strontium indate [Pnma]
functional: HSE06
lowest optical phonon at the zone centre (negative if imaginary): 69.27 cm⁻¹

Cr₄NbHf [F4̄3m], +1.5% equibiaxial strain in (110)
functional: MACE-MPA-0 (machine-learned potential)
lowest optical phonon at the zone centre (negative if imaginary): 136.7 cm⁻¹

Cd2Hg2SeS2Te [Pm]
functional: PBEsol
lowest optical phonon at the zone centre (negative if imaginary): 16.39 cm⁻¹

PtCuF₆ [R3̄]
functional: PET-OMat-S (machine-learned potential)
lowest optical phonon at the zone centre (negative if imaginary): 125.3 cm⁻¹

Na2LaBiS4 [P2/m], +1% uniaxial strain along [100]
functional: PBEsol
lowest optical phonon at the zone centre (negative if imaginary): 54.47 cm⁻¹
mean electronic relative permittivity: 6.639
long-wavelength refractive index (mean over directions): 2.577

CrRbSe₂ [I4̄m2]
functional: r2SCAN
lowest optical phonon at the zone centre (negative if imaginary): 73.97 cm⁻¹

thallium indium ditelluride [I4̄m2]
functional: r2SCAN
lowest optical phonon at the zone centre (negative if imaginary): 22.05 cm⁻¹

MoSrF₆ [P312], +1.6% equibiaxial strain in (112̄0)
functional: PET-OMat-S (machine-learned potential)
lowest optical phonon at the zone centre (negative if imaginary): 51.01 cm⁻¹